Q: What does PBEsol give for TiFe6Ge6 (P6/mmm)?
A: The current weighted mean free path at 300 K is 2.2 nm and the size of the currents spin polarisation is 0.0 %.

Q: What does PBEsol give for Mn3PdN antiperovskite?
A: The current weighted mean free path at 300 K is 2.5 nm and the size of the currents spin polarisation is 0.0 %.

Task: estimate the PBEsol result for Ni7Ge (Fm-3m).
Answer: current weighted mean free path at 300 K 23 nm and currents spin polarisation towards the majority 63 %

Task: estimate the PBEsol result for NiPt (Pmma).
Answer: current weighted mean free path at 300 K 18 nm and currents spin polarisation towards the majority 65 %

Q: What does PBEsol give for EuAg4In8 (I4/mmm)?
A: The current weighted mean free path at 300 K is 7.7 nm and the size of the currents spin polarisation is 0.0 %.